{"compound": "Ba3MgTaNbO9", "space_group": "P3m1", "method": "r²SCAN", "remark": "signs depend on the cell's orientation", "ions' part of the Pockels coefficient (r51) [pm/V]": 1.75, "ions' part of the Pockels coefficient (r22) [pm/V]": 1.10, "ions' part of the Pockels coefficient (r13) [pm/V]": 0.74, "ions' part of the Pockels coefficient (r33) [pm/V]": 0.71}
{"compound": "Nb2V2Pt", "space_group": "Pm", "system": "ordering with Pm symmetry, 55% of pairs unlike", "method": "r²SCAN", "volume [Å³ per atom]": 15.6}
{"compound": "RuO(SO4)", "space_group": "C2/c", "method": "r²SCAN", "energy above hull [meV/atom]": 9, "cohesive energy [eV/atom]": 4.56, "density [g/cm³]": 4.40}
{"compound": "KLiSO4", "space_group": "Pna21", "method": "r²SCAN", "field gradient Vzz (K) [×10²¹ V/m²]": -1.29, "field gradient's asymmetry (K)": 0.83, "quadrupole coupling size (K) [MHz]": 1.88, "highest NQR line (K) [MHz]": 1.04, "field gradient Vzz (Li) [×10²¹ V/m²]": 0.062, "field gradient's asymmetry (Li)": 0.12}
{"compound": "HfNi6Sn", "space_group": "P4/mmm", "method": "r²SCAN", "plasma frequency [eV]": 2.48, "rms Fermi velocity [×10⁵ m/s]": 3.72, "resistivity times mean free path [×10⁻¹⁶ Ω m²]": 32.1, "lowest plasma frequency [eV]": 2.46, "highest plasma frequency [eV]": 2.49, "resistivity times mean free path along best axis [×10⁻¹⁶ Ω m²]": 31.1}
{"compound": "NiCu5", "space_group": "C2/m", "method": "r²SCAN", "electrons per atom (filled shells, Ni 3d)": 9.0, "band centre from the Fermi level (filled shells, Ni 3d) [eV]": -1.40, "electrons per atom (filled shells, Cu 3d)": 9.8, "band centre from the Fermi level (filled shells, Cu 3d) [eV]": -3.03}
{"compound": "TaPtSe2Te2", "space_group": "P-3m1", "system": "neutral Se-on-Pt antisite defect (Se_Pt), 24-atom cell, μi = μi(pure element)", "method": "MACE-MPA-0 (machine-learned potential)", "remark": "doubtful: it includes the strain energy of another functional's geometry", "formation energy [eV]": 1.88}
{"compound": "KPd2O3", "space_group": "R-3m", "method": "r²SCAN", "electron mass (in the ab plane) [m_e]": 2.8, "electron mass (along c) [m_e]": 42}
{"compound": "Er4Os7Ge6", "space_group": "Im-3m", "method": "r²SCAN", "states at Fermi level with spin-orbit coupling [per eV per atom]": 0.68}
{"compound": "RbKAgH3", "space_group": "P2_1/m", "method": "r²SCAN + SOC", "valence spin splitting [meV]": 0.00, "valence spin splitting coefficient α [eV Å]": 0.00, "conduction spin splitting [meV]": 0.00, "conduction spin splitting coefficient α [eV Å]": 0.00}
{"compound": "Li7O2Cl3", "space_group": "I4/mmm", "system": "1.5 GPa", "method": "r²SCAN", "lowest optical phonon at the zone centre (negative if imaginary) [cm⁻¹]": 112.6, "mean electronic relative permittivity": 2.936, "long-wavelength refractive index (mean over directions)": 1.714, "birefringence (extraordinary less ordinary index)": -0.003}
{"compound": "Ba4ZrO6", "space_group": "R-3c", "method": "r²SCAN", "bulk modulus [GPa]": 83}